{"compound": "KO2", "space_group": "C2/c", "method": "DFT-r2SCAN", "nearest neighbours (O–O) [Å]": 1.34, "nearest neighbours (K–O) [Å]": 2.67}
{"compound": "CuZnF6", "space_group": "R-3", "method": "DFT-r2SCAN", "nearest neighbours (Cu–F) [Å]": 1.84, "nearest neighbours (Zn–F) [Å]": 1.95}
{"compound": "HfCo2Si2", "space_group": "I4/mmm", "method": "DFT-r2SCAN", "nearest neighbours (Co–Si) [Å]": 2.22, "nearest neighbours (Hf–Si) [Å]": 2.86}
{"compound": "C12H17Cl2NO4", "space_group": "P-1", "method": "r2SCAN+rVV10", "nearest neighbours (H–O) [Å]": 0.99, "nearest neighbours (H–N) [Å]": 1.04, "nearest neighbours (C–H) [Å]": 1.09, "nearest neighbours (C–O) [Å]": 1.22, "nearest neighbours (C–C) [Å]": 1.36, "nearest neighbours (C–Cl) [Å]": 1.72}
{"compound": "AgGaGeSe4", "space_group": "I-4", "method": "r2SCAN+rVV10", "nearest neighbours (Ge–Se) [Å]": 2.37, "nearest neighbours (Ga–Se) [Å]": 2.43, "nearest neighbours (Ag–Se) [Å]": 2.63}
{"compound": "NaLi4Ag3F12", "space_group": "Im-3", "method": "DFT-r2SCAN", "nearest neighbours (Li–F) [Å]": 1.99, "nearest neighbours (Ag–F) [Å]": 2.04, "nearest neighbours (Na–F) [Å]": 2.68}
{"compound": "Y2Sc", "space_group": "I4/mmm", "method": "DFT-r2SCAN", "nearest neighbours (Y–Sc) [Å]": 3.44}
{"compound": "Sc3ZrSn", "space_group": "P2_1/m", "method": "DFT-r2SCAN", "nearest neighbours (Sc–Sc) [Å]": 3.04, "nearest neighbours (Sc–Zr) [Å]": 3.06, "nearest neighbours (Sc–Sn) [Å]": 3.09}
{"compound": "BaMn2Ti2O7", "space_group": "Imm2", "method": "r2SCAN+U", "nearest neighbours (Ti–O) [Å]": 1.79, "nearest neighbours (Mn–O) [Å]": 2.07, "nearest neighbours (Ba–O) [Å]": 2.69}
{"compound": "Y2FeCo3", "space_group": "P6_3/mmc", "method": "DFT-r2SCAN", "nearest neighbours (Fe–Co) [Å]": 2.53, "nearest neighbours (Y–Co) [Å]": 2.95}
{"compound": "H5Se", "space_group": "Cm", "method": "r2SCAN+rVV10", "nearest neighbours (H–H) [Å]": 0.74, "nearest neighbours (H–Se) [Å]": 1.47}
{"compound": "PrYbS3", "space_group": "Cmcm", "method": "DFT-r2SCAN", "nearest neighbours (Yb–S) [Å]": 2.62, "nearest neighbours (Pr–S) [Å]": 2.83}
{"compound": "tetragonal BaO2", "space_group": "I4/mmm", "method": "DFT-r2SCAN", "nearest neighbours (O–O) [Å]": 1.48, "nearest neighbours (Ba–O) [Å]": 2.69}
{"compound": "Cs2ThI5Cl", "space_group": "I4mm", "method": "r2SCAN+rVV10", "nearest neighbours (Th–Cl) [Å]": 2.64, "nearest neighbours (Th–I) [Å]": 3.05, "nearest neighbours (Cs–I) [Å]": 4.12}
{"compound": "Mg4VN4", "space_group": "P-1", "method": "DFT-r2SCAN", "nearest neighbours (V–N) [Å]": 1.79, "nearest neighbours (Mg–N) [Å]": 2.06}
{"compound": "Pr2Ir3Ge5", "space_group": "Ibam", "method": "DFT-r2SCAN", "nearest neighbours (Ir–Ge) [Å]": 2.42, "nearest neighbours (Pr–Ge) [Å]": 3.01}
{"compound": "MoPdPt", "space_group": "Pmmm", "method": "DFT-r2SCAN", "nearest neighbours (Pd–Pd) [Å]": 2.69, "nearest neighbours (Pt–Pt) [Å]": 2.74, "nearest neighbours (Mo–Mo) [Å]": 2.75}
{"compound": "Ca3Co7B2", "space_group": "R-3m", "method": "DFT-r2SCAN", "nearest neighbours (Co–B) [Å]": 2.03, "nearest neighbours (Co–Co) [Å]": 2.51, "nearest neighbours (Ca–Co) [Å]": 2.95}
{"compound": "PbOs(PO4)2", "space_group": "C2/m", "method": "DFT-r2SCAN", "nearest neighbours (P–O) [Å]": 1.51, "nearest neighbours (Os–O) [Å]": 1.95, "nearest neighbours (Pb–O) [Å]": 2.61}
{"compound": "Sc2NiPt2", "space_group": "Immm", "method": "DFT-r2SCAN", "nearest neighbours (Ni–Pt) [Å]": 2.51, "nearest neighbours (Sc–Pt) [Å]": 2.71}
{"compound": "La5ZnAl4", "space_group": "P4/mmm", "method": "DFT-r2SCAN", "nearest neighbours (La–Zn) [Å]": 3.27, "nearest neighbours (La–Al) [Å]": 3.29}
{"compound": "Mg7NiO8", "space_group": "P4/mmm", "method": "r2SCAN+U", "nearest neighbours (Mg–O) [Å]": 2.09, "nearest neighbours (Ni–O) [Å]": 2.10}
{"compound": "ScPd2Sn2", "space_group": "Pmmn", "method": "DFT-r2SCAN", "nearest neighbours (Pd–Sn) [Å]": 2.77, "nearest neighbours (Sc–Pd) [Å]": 2.77}
{"compound": "KCl2F8", "space_group": "I422", "method": "DFT-r2SCAN", "nearest neighbours (Cl–F) [Å]": 1.77, "nearest neighbours (K–F) [Å]": 2.74}
{"compound": "Sm2CoGa8", "space_group": "P4/mmm", "method": "DFT-r2SCAN", "nearest neighbours (Co–Ga) [Å]": 2.47, "nearest neighbours (Ga–Ga) [Å]": 2.53, "nearest neighbours (Sm–Ga) [Å]": 3.00}
{"compound": "Sc5Ir2", "space_group": "C2/c", "method": "DFT-r2SCAN", "nearest neighbours (Sc–Ir) [Å]": 2.59}
{"compound": "LaNi3CuZn", "space_group": "P2/m", "method": "DFT-r2SCAN", "nearest neighbours (Ni–Ni) [Å]": 2.45, "nearest neighbours (Ni–Zn) [Å]": 2.49, "nearest neighbours (Ni–Cu) [Å]": 2.51, "nearest neighbours (La–Ni) [Å]": 2.86}
{"compound": "YSc3O6", "space_group": "Ia-3", "method": "DFT-r2SCAN", "nearest neighbours (Sc–O) [Å]": 2.08, "nearest neighbours (Y–O) [Å]": 2.24}
{"compound": "VPd2Au", "space_group": "Pmmm", "method": "DFT-r2SCAN", "nearest neighbours (Pd–Pd) [Å]": 2.67, "nearest neighbours (V–Pd) [Å]": 2.73, "nearest neighbours (Pd–Au) [Å]": 2.81}
{"compound": "MnTeS", "space_group": "F-43m", "method": "DFT-r2SCAN", "nearest neighbours (Mn–S) [Å]": 2.34, "nearest neighbours (Mn–Te) [Å]": 2.73}
{"compound": "K3AsSe4", "space_group": "Pnma", "method": "r2SCAN+rVV10", "nearest neighbours (As–Se) [Å]": 2.32, "nearest neighbours (K–Se) [Å]": 3.21}
{"compound": "Na4SrSi2Te6", "space_group": "C2", "method": "r2SCAN+rVV10", "nearest neighbours (Si–Si) [Å]": 2.36, "nearest neighbours (Si–Te) [Å]": 2.51, "nearest neighbours (Na–Te) [Å]": 3.16, "nearest neighbours (Sr–Te) [Å]": 3.31}